First-principles data

Rh3MgB2 (P6/mmm) by r²SCAN → zz component of the Mg electric-field-gradient tensor in its principal axis system -0.13 ×10²¹ V/m², magnesium electric field gradient (EFG) asymmetry parameter 0.00, absolute value of the nuclear quadrupole coupling constant of magnesium 0.607 MHz, Mg NQR frequency ν_NQR (highest line) 0.182 MHz, zz component of the Rh electric-field-gradient tensor in its principal axis system -3.77 ×10²¹ V/m², rhodium electric field gradient (EFG) asymmetry parameter 0.04
GaMn2Ti5 (I4/mmm) by r²SCAN → zz component of the Mn electric-field-gradient tensor in its principal axis system 1.92 ×10²¹ V/m², manganese electric field gradient (EFG) asymmetry parameter 0.00, absolute value of the nuclear quadrupole coupling constant of manganese 15.3 MHz, Mn NQR frequency ν_NQR (highest line) 4.59 MHz, zz component of the Ga electric-field-gradient tensor in its principal axis system 4.08 ×10²¹ V/m², gallium electric field gradient (EFG) asymmetry parameter 0.00
Mn2V6Ti (C2/m) by r²SCAN → zz component of the Ti electric-field-gradient tensor in its principal axis system 2.00 ×10²¹ V/m², titanium electric field gradient (EFG) asymmetry parameter 0.47, absolute value of the nuclear quadrupole coupling constant of titanium 12.0 MHz, Ti NQR frequency ν_NQR (highest line) 2.51 MHz, zz component of the Mn electric-field-gradient tensor in its principal axis system -1.03 ×10²¹ V/m², manganese electric field gradient (EFG) asymmetry parameter 0.66
LaNbAsO (P4/nmm) by r²SCAN → zz component of the La electric-field-gradient tensor in its principal axis system 2.85 ×10²¹ V/m², lanthanum electric field gradient (EFG) asymmetry parameter 0.00, absolute value of the nuclear quadrupole coupling constant of lanthanum 14.2 MHz, La NQR frequency ν_NQR (highest line) 3.05 MHz, zz component of the Nb electric-field-gradient tensor in its principal axis system 4.48 ×10²¹ V/m², niobium electric field gradient (EFG) asymmetry parameter 0.00
SrIF (P4/nmm) by r²SCAN+rVV10 → zz component of the Sr electric-field-gradient tensor in its principal axis system 3.89 ×10²¹ V/m², strontium electric field gradient (EFG) asymmetry parameter 0.00, absolute value of the nuclear quadrupole coupling constant of strontium 28.7 MHz, Sr NQR frequency ν_NQR (highest line) 4.78 MHz, zz component of the I electric-field-gradient tensor in its principal axis system -4.69 ×10²¹ V/m², iodine electric field gradient (EFG) asymmetry parameter 0.00
Bi2Y5Sb2 (Cmce) by r²SCAN+rVV10 → zz component of the Bi electric-field-gradient tensor in its principal axis system -13.9 ×10²¹ V/m², bismuth electric field gradient (EFG) asymmetry parameter 0.80, absolute value of the nuclear quadrupole coupling constant of bismuth 142 MHz, Bi NQR frequency ν_NQR (highest line) 22.3 MHz, zz component of the Sb electric-field-gradient tensor in its principal axis system 3.53 ×10²¹ V/m², antimony electric field gradient (EFG) asymmetry parameter 0.42
Pd12MnV3 (P4/mmm) by r²SCAN → zz component of the Mn electric-field-gradient tensor in its principal axis system 0.69 ×10²¹ V/m², manganese electric field gradient (EFG) asymmetry parameter 0.00, absolute value of the nuclear quadrupole coupling constant of manganese 5.50 MHz, Mn NQR frequency ν_NQR (highest line) 1.65 MHz
CsMg4SbAs2 (P4/mmm) by r²SCAN+rVV10 → zz component of the As electric-field-gradient tensor in its principal axis system -2.60 ×10²¹ V/m², arsenic electric field gradient (EFG) asymmetry parameter 0.00, absolute value of the nuclear quadrupole coupling constant of arsenic 19.5 MHz, As NQR frequency ν_NQR (highest line) 9.76 MHz